{"compound": "La3Y2Si5", "space_group": "C2/m", "method": "r2SCAN", "atomic volume [Å³ per atom]": 24}
{"compound": "Sc3Zr2", "space_group": "C2/c", "method": "r2SCAN", "colour parameter L*": 80, "CIE a*": 0.00, "b*": -1, "metric chroma C*_ab": 1}